First-principles data

Calculations on Ca4CuO5 (space group I4/m) with MACE-MPA-0 (machine-learned potential) yield a unit cell volume of 265.8 Å³ and a number of formula units Z of 2.